Calculated properties

When AlGa₂NiIr₂Ti₃ [No. 38] is calculated with SevenNet-0 (machine-learned potential) (remark: without LO-TO splitting), the top zone-centre optical mode is 275 cm-1.

We ran DFT-PBEsol on RhCdTlBr₆ [No. 149] (lattice parameters set to TlCdRhCl₆ values) (remark: without LO-TO splitting) and found that its top zone-centre optical mode is 264 cm-1.